Simulation summary

SrLaCuN2 (P4/nmm) / r²SCAN / density: 5.91 g/cm^3 / formation energy ΔE_cp relative to the most competing phases: 3 meV atom⁻¹ / cohesion energy: 4.78 eV per atom
Er2Al3N5 (R-3m) / r²SCAN / density: 7.79 g/cm^3 / formation energy ΔE_cp relative to the most competing phases: 371 meV atom⁻¹
orthorhombic Ni2Si / r²SCAN / density: 7.56 g/cm^3 / formation energy ΔE_cp relative to the most competing phases: -44 meV atom⁻¹ / cohesion energy: 5.19 eV per atom / electronic density of states at the Fermi level N(E_F): 0.47 per eV per atom [experiment: density 7.4 g/cm³ (orthorhombic, 298 K)]
AgCu2GaTe4 (I-42m) / r²SCAN / density: 6.147 g/cm^3 / average nearest-neighbor distance: 2.585 Å / a-axis lattice constant: 6.099 Å / cell length c: 11.84 Å / average nearest-neighbor distance at the 4-coordinate Cu site: 2.553 Å
Ta3Nb3Mo2WMn3 (Imm2) / r²SCAN / density: 12.16 g/cm^3 / average nearest-neighbor distance: 2.717 Å / a-axis lattice constant: 4.446 Å / lattice parameter b: 13.33 Å / cell length c: 6.281 Å / average bond length from Mo to its 8 closest atoms: 2.718 Å
ordered RbIn0.5Al0.5S2 (C2) / r²SCAN+rVV10 / density: 3.11 g/cm^3 / formation energy ΔE_cp relative to the most competing phases: 71 meV atom⁻¹ / cohesion energy: 3.83 eV per atom
Cr2ZnGe (P63/mmc) / r²SCAN / density: 6.42 g/cm^3 / cohesion energy: 2.97 eV per atom / electronic density of states at the Fermi level N(E_F): 0.641 per eV per atom
beta-FeP4 / r²SCAN / density: 4.12 g/cm^3 / cohesion energy: 3.99 eV per atom [experiment: FeP4 (monoclinic, P21/c): density 4.13 g/cm³ (298 K, X-ray density)]
Bi2ZnO4 (C2/m) / r²SCAN+rVV10 (remark: elastically unstable) / density: 8.77 g/cm^3
Fe2CoAl (Immm) / r²SCAN / density: 6.92 g/cm^3 / formation energy ΔE_cp relative to the most competing phases: 51 meV atom⁻¹ / cohesion energy: 4.65 eV per atom / electronic density of states at the Fermi level N(E_F): 0.57 per eV per atom
Li2LuCu2Te4 (R-3m) / r²SCAN+D4 / density: 5.85 g/cm^3 / formation energy ΔE_cp relative to the most competing phases: 83 meV atom⁻¹ / electronic density of states at the Fermi level N(E_F): 0.39 per eV per atom
LuInCu2Te4 (P2/m) / r²SCAN / density: 6.967 g/cm^3 / average nearest-neighbor distance: 2.678 Å / a-axis lattice constant: 7.069 Å / lattice parameter b: 4.278 Å / cell length c: 7.335 Å / lattice parameter β (conventional cell): 94.93 °
beta-K2SO4-type Cs2SeO4 (Pnma) / r²SCAN / density: 4.44 g/cm^3 / formation energy ΔE_cp relative to the most competing phases: -179 meV atom⁻¹ / cohesion energy: 3.74 eV per atom [experiment: density 4.45 g/cm³]
Ni2PtB (Cmcm) / r²SCAN / density: 12.86 g/cm^3 / formation energy ΔE_cp relative to the most competing phases: 13 meV atom⁻¹ / cohesion energy: 5.54 eV per atom / electronic density of states at the Fermi level N(E_F): 0.48 per eV per atom
CoMn2O6 (Cmce) / r²SCAN+U+rVV10 (remark: elastically unstable) / density: 4.68 g/cm^3
a-La2O3-HfO2 (molar ratio 44.9:55.1) / r²SCAN+rVV10 (remark: a learned potential made the glass) / density: 7.29 g/cm^3